Computed values

formula, symmetry, case, method, result
Sr5Ta4O15, P-3c1, T/K = 600, r2SCAN meta-GGA, κ_lat 1.9 W m⁻¹ K⁻¹; κ_lat without phonon-isotope scattering 1.9 W m⁻¹ K⁻¹; lattice contribution to the thermal conductivity with 100 nm grains 1.8 W m⁻¹ K⁻¹; thermal diffusivity due to phonons 0.65 mm²/s; volumetric heat capacity at constant volume 2.90 MJ/(m³ K); heat-capacity-weighted anharmonic linewidth-to-frequency ratio in percent 5.8
(111) Ba3Ga2N4 surface, Pnna, "Ba-terminated, with Ga and N beneath", r2SCAN meta-GGA, unoccupied surface-state position below the conduction band edge 0.91 eV; mean in-plane tensile surface stress 1.0 N/m
Sc2Rh3Al, Cmmm, -, r2SCAN meta-GGA, Sc-site Vzz -0.33 ×10²¹ V/m²; Sc quadrupolar asymmetry parameter ηQ 0.90; Sc quadrupolar coupling constant CQ (absolute value) 1.78 MHz; highest pure quadrupole resonance frequency of scandium 0.349 MHz; Al-site Vzz 1.02 ×10²¹ V/m²; Al quadrupolar asymmetry parameter ηQ 0.62
IrNi5, Amm2, -, PET-OMat-S (machine-learned potential), formation enthalpy 0.0 eV atom⁻¹
TiSnTe4, P3m1, -, HSE06+D3(BJ), mean density of states in a window of roughly ±0.2 eV centred on EF 0.309 states/eV per atom; G_VRH 18.79 GPa; Young's modulus (Voigt–Reuss–Hill average) 48.41 GPa; elastic tensor component C11 83.08 GPa; elastic tensor component C12 30.33 GPa; elastic tensor component C13 20.37 GPa
MoRu2Zn, P4/mmm, -, r2SCAN meta-GGA, Im ε_inter at ħω = 0.5 eV 32; Im ε_inter at ħω = 0.75 eV 34; Im ε_inter at ħω = 1 eV 36; Im ε_inter at ħω = 1.25 eV 31; Im ε_inter at ħω = 1.5 eV 33; Im ε_inter at ħω = 2 eV 35
TiV2O4, Pnma, -, r2SCAN+U with independent particles and r2SCAN+U's gap, polarization-dependent absorption edge shift 0.10 eV; electronic contribution to the relative permittivity at the independent-particle level 6.17; optical absorption coefficient α at 589 nm 16.66 per μm; photovoltaic efficiency limit for an absorber thickness of 30 nm 13.2 %
W4C3, R3m, -, r2SCAN meta-GGA, average volume per atom 11 A^3/atom
Ca2CdTe3, Immm, cell parameters taken from Ca2MgTe3, DFT (PBEsol), electron effective mass m* 0.76 m0
FeAu, R-3m, antiferromagnetic order between adjacent (10-11) planes, DFT (PBEsol), average volume per atom 15 A^3/atom
Ir2Rh, -, "film with its surfaces parallel to the (001) planes, ca. 11 Å thick", r2SCAN meta-GGA, work function Φ 5.4 eV
C8H6N2S6, P21/c, -, r2SCAN+rVV10 shifted to the HSE06 gap, static refractive index n(0) 2.57; optical dielectric constant 6.62; optical anisotropy Δn in the long-wavelength limit 1.422; birefringence at 589 nm 0.564; threshold energy for direct absorption of 1 per micrometer 1.31 eV